DFT results

- HfFe<sub>5</sub> in F-43m, No. 216: LDA electronic density of states near the Fermi level (within about 0.2 eV) 1.301 states/eV per atom, electron spin polarization in an energy window around E<sub>F</sub> -33.74 %, largest atomic spin magnetic moment 2.581 μB